Calculated properties

PBEsol+DMFT predicts that BaMnNiP2 in I-4m2, No. 119 (under +4.5% shear between [001] and [100]) has a largest lasting magnetic moment of any d shell in the paramagnetic regime of 0.645 μ_B, a largest equal-time local magnetic moment of any d shell of 2.086 μ_B and a quasiparticle mass enhancement of 1.449. PBEsol+DMFT gives TaCo2 in Fd-3m, No. 227 (-1.5% isotropic strain within the (001) plane) a largest lasting magnetic moment of any d shell in the paramagnetic regime of 0.217 μ_B, a largest equal-time local magnetic moment of any d shell of 1.471 μ_B and a quasiparticle mass enhancement of 1.351. PBEsol+DMFT predicts that Pb2FeNbO6 in I4/mmm, No. 139 (remark: not the ground state) has a largest lasting magnetic moment of any d shell in the paramagnetic regime of 4.663 μ_B and a largest equal-time local magnetic moment of any d shell of 4.694 μ_B. PBEsol+DMFT gives Pd3Pt3CoAl2 in Cm, No. 8 a largest lasting magnetic moment of any d shell in the paramagnetic regime of 1.888 μ_B and a largest equal-time local magnetic moment of any d shell of 1.996 μ_B. PBEsol+DMFT predicts that inverse Heusler Mn2CoGa has a largest lasting magnetic moment of any d shell in the paramagnetic regime of 2.589 μ_B and a largest equal-time local magnetic moment of any d shell of 2.985 μ_B. PBEsol+DMFT gives B20 RuGe in P213, No. 198 a largest lasting magnetic moment of any d shell in the paramagnetic regime of 0.067 μ_B and a largest equal-time local magnetic moment of any d shell of 1.468 μ_B. PBEsol+DMFT gives a silver atom occupying a palladium lattice site in PbPdO2 (lead palladium oxide) in Imma, No. 74 (on 1 of 8 sublattice sites) a largest lasting magnetic moment of any d shell in the paramagnetic regime of 0.039 μ_B and a largest equal-time local magnetic moment of any d shell of 0.878 μ_B. PBEsol+DMFT predicts that Ta3Co4Ge2Si2 in Immm, No. 71 has a largest lasting magnetic moment of any d shell in the paramagnetic regime of 0.125 μ_B, a largest equal-time local magnetic moment of any d shell of 1.377 μ_B and a quasiparticle mass enhancement of 1.246. PBEsol+DMFT gives Ag5Pt4Ni in Pmmm (on the lattice of Co5Pt4Ni) a largest lasting magnetic moment of any d shell in the paramagnetic regime of 0.271 μ_B, a largest equal-time local magnetic moment of any d shell of 0.955 μ_B and a quasiparticle mass enhancement of 1.234. PBEsol+DMFT predicts that Hf4CrN5 in R-3m, No. 166 has a largest lasting magnetic moment of any d shell in the paramagnetic regime of 2.213 μ_B and a largest equal-time local magnetic moment of any d shell of 2.612 μ_B. PBEsol+DMFT gives CaFeO2 in P4/mmm, No. 123 (pressure: 4 GPa) a largest lasting magnetic moment of any d shell in the paramagnetic regime of 3.747 μ_B and a largest equal-time local magnetic moment of any d shell of 3.798 μ_B. PBEsol+DMFT predicts that Pd2NiAu in P4/mmm, No. 123 has a largest lasting magnetic moment of any d shell in the paramagnetic regime of 0.857 μ_B and a largest equal-time local magnetic moment of any d shell of 1.066 μ_B.